Compound	Space group	Theory	Real part ε1 of the complex permittivity for 633 nm light	Dielectric loss factor ε″ at 633 nm wavelength
La2MgZn4Si3	#115	r2SCAN	6.2	21
Pt3Cd	#65	r2SCAN	-12	19
Sc5Mg4	#193	r2SCAN	-2.7	16
TaNb5C4	#12	r2SCAN	4.6	22
RuIrGa2	#225	r2SCAN	6.3	9.3
YRh4CuSn2	#166	r2SCAN	7.5	19
MgTaRu2	#123	r2SCAN	17	19
Sc6RhAg5	Cmmm	r2SCAN	-3.3	7.0
La3CoAg2	#65	r2SCAN	-6.9	20
Sr3Zn2Si3	#63	r2SCAN	6.7	14
BaRuSn4	#140	r2SCAN	5.6	9.9
PdRh3Se8	#12	r²SCAN+rVV10	1.4	19